First-principles data

Mg-Ni compound MgNi2 (Fd-3m)
functional: SCAN+rVV10
unit-cell volume (24 atoms): 299.1 Å³
volume per atom: 12.46 Å³

ordered Sn0.3Si0.7 (I-4m2)
functional: r2SCAN
volume of the conventional unit cell: 480.5 Å³
number of atoms in the cell: 20
volume per atom: 24.02 Å³

barium vanadium oxide (Ba8V7O22) (R-3m)
functional: r2SCAN
unit cell volume (hexagonal axes, Z = 3): 1661 Å³
volume per atom: 14.96 Å³

RbNaO (P4/nmm)
functional: r2SCAN
volume of the unit cell (Z = 2): 108.2 Å³